DFT results

LaSe4Ta [Cmc21] was studied in r2SCAN meta-GGA, where its unit cell volume (24 atoms) equals 640.2 Å³ and its volume per atom equals 26.68 Å³.

Within DFT-LDA, AlBi2In [R-3m] is found to have a unit cell volume (hexagonal axes) of 328.2 Å³ and a number of formula units Z of 3.

Within optB88-vdW, TiSn2S6 [P-3m1] is found to have a unit cell volume of 200.6 Å³ and a number of atoms in the cell of 9.

AlSSbZn [R3m] was studied in SCAN, where its cell volume V (hexagonal axes, 12 atoms) equals 293.7 Å³.

Hf2O7Sm2 [Fd-3m] was studied in HSE06 hybrid DFT, where its volume of the unit cell equals 1185 Å³ and its number of atoms in the cell equals 88.

Within PET-OMat-S (machine-learned potential), Co3In2Mn3 [P-4m2] is found to have a volume of the conventional unit cell (Z = 1) of 114.4 Å³.

Within Stillinger-Weber (force field), Hg2Te3Zn [I-4m2] is found to have a unit cell volume of 381.7 Å³ and a number of atoms in the cell of 12.

Within rVV10, 1T-niobium ditelluride [P-3m1] is found to have a volume of the conventional unit cell (Z = 1) of 84.23 Å³ and a volume per atom of 28.08 Å³.